{"compound": "RbInI₃", "space_group": "P1̄", "method": "r2SCAN+rVV10", "main component V_zz of the EFG tensor at Rb [×10²¹ V/m²]": 2.03, "EFG asymmetry parameter η at the Rb site": 0.04, "Rb quadrupolar coupling magnitude [MHz]": 6.55, "position of the highest-frequency peak in the rubidium NQR spectrum [MHz]": 3.27, "main component V_zz of the EFG tensor at In [×10²¹ V/m²]": -12.4, "EFG asymmetry parameter η at the In site": 0.37}
{"compound": "ScPtAu₂", "space_group": "I4/mmm", "method": "r²SCAN", "colour parameter L*": 78, "redness (a*)": -2, "CIELAB yellow-blue coordinate b*": 3, "C* (CIELAB color)": 4}
{"compound": "layered perovskite Sr₂Nb₂O₇", "space_group": "Cmc2₁", "system": "neutral oxygen vacancy defect, under O-rich growth conditions, 4a site at x = 0, y = 0.3, z = 0.21", "method": "r²SCAN", "defect formation energy (no ionic relaxation) [eV]": 6.79}
{"compound": "CaIrZnAl", "space_group": "Amm2", "method": "r²SCAN", "average volume per atom [Å3/atom]": 19.6}